Computed values

hexagonal Sc₅Sn₃O (scandium tin oxide) [P6₃/mcm], spin-orbit: if heavy by the Boltzmann equation for a metal (on r2SCAN's electron-phonon coupling, with PBEsol's spin-orbit correction) => phonon-limited electrical resistivity at 300 K 95.39 μΩ·cm, phonon-limited resistivity at 300 K along the most conductive direction (r2SCAN, with any spin-orbit correction) 74.46 μΩ·cm, r2SCAN electrical resistivity anisotropy ratio (max/min, including any SOC correction) 1.49, electron λ_mfp(300 K) 5.0 nm, Drude relaxation time at 300 K (r2SCAN, with any spin-orbit correction) 19.2 fs, r2SCAN square-wire resistivity ρ (w = 8 nm, T = 300 K, any SOC correction included) 99.2 μΩ·cm